Formula & Space group & System & Theory & Free-carrier plasma frequency ω$_{p}$ [eV] \\
\hline
lithium cadmium tin antimonide Li$_{2}$Cd$_{3}$SnSb$_{4}$ & #123 & - & r2SCAN, from the optical spectrum & 7.84 \\
intermetallic Sc$_{4}$Zr$_{4}$Pt$_{7}$Cu & #215 & wavelength: 633, thickness: 10 & PBEsol, from the optical spectrum & 5.34 \\
NaLi3N & P3m1 & - & r2SCAN+rVV10, from the optical spectrum & 3.10 \\
intermetallic ScZr$_{3}$Ni$_{2}$ & #42 & - & r2SCAN, from the optical spectrum & 2.80 \\